- Ti₂Pd₉Al (P4/mmm, tetragonal): r²SCAN bare Drude plasma energy 2.72 eV, minimum principal-axis bare plasma energy ħω_p,min 2.47 eV, lowest plasmon energy 20.93 eV, negative of the ratio of the real to the imaginary part of the permittivity at 633 nm 0.05, total solar absorptance of an opaque surface 38 %, T_lum (film thickness 10 nm) 12 %